Calculated properties

Within r2SCAN meta-GGA, hexagonal Mg3Y3CuSi2 [P-62m] is found to have a volume of 21.2 A^3/atom.
Within r2SCAN+rVV10, rhombohedral CuInTe2 [R3m] is found to have a ρλ along the worst axis of 324 ×10⁻¹⁶ Ω m².
hexagonal Tc2C [P63/mmc] was studied in r2SCAN meta-GGA, where its ρλ along the worst axis equals 14.0 ×10⁻¹⁶ Ω m².
monoclinic C10H14O2 [P21/c] was studied in r2SCAN+rVV10, where its electron effective mass in a direction tilted 19 degrees from the c axis equals 1.4 m_e, its electron m* (∥ b) equals 2.1 m_e and its electron eff. mass (19° off the (100) normal) equals 5.1 m_e.
orthorhombic Ba2RhCu [Amm2] was studied in r2SCAN meta-GGA, where its ρλ along the worst axis equals 111 ×10⁻¹⁶ Ω m².
Within r2SCAN+U shifted to the HSE06 gap, triclinic Co2Mn3Fe(PO4)6 [P1] is found to have a calculated absorption onset energy minus bandgap of 0.19 eV, a threshold energy for direct absorption of 10 per micrometer of 2.62 eV, an α_dir(589 nm) of 0.00 per μm and an ideal solar cell efficiency for a 0.5 μm thick absorber with direct absorption only of 15.1 %.
Within DFT (PBEsol), BaLaAgO4 [I4mm] is found to have a lowest zone-center optical phonon frequency (negative if imaginary) of -49.38 1/cm.
The (100) surface of tetragonal CuSn4 [P4/nbm] (9.4-Å-thick slab) was studied in DFT (PBEsol), where its average DOS within approximately ±0.2 eV of the Fermi level equals 0.477 states/eV per atom.
Within r2SCAN meta-GGA, tetragonal CaNiRuGa2 [I-4m2] is found to have a Re ε_r at 633 nm wavelength of -4.9 and an ε_2 at 633 nm of 18.
rhombohedral Ti4C3N [R-3m] was studied in r2SCAN meta-GGA, where its highest lattice vibrational frequency equals 744 1/cm, its mean phonon frequency equals 438 1/cm, its Debye temp. (from avg. phonon frequency) equals 841 K, its maximum phonon gap width Δω_max equals 0 1/cm, its zero-point vibrational energy equals 81.5 meV/atom and its specific heat capacity at constant volume c_V (T = 298 K) equals 0.570 J g⁻¹ K⁻¹.
Within r2SCAN meta-GGA, CaMg2Zn2Ga2 [R-3m] is found to have an incompressibility of 54 GPa.
Within HSE06 hybrid DFT, rhombohedral SrBiO3 [R3] is found to have an electronic contribution to the dielectric constant of 4.28, a refractive index of 2.07, a Δn of 0.241, a normal-incidence reflectivity from ε_∞ of 0.121 and an electronic polarizability of 10.2 Å³ per formula unit.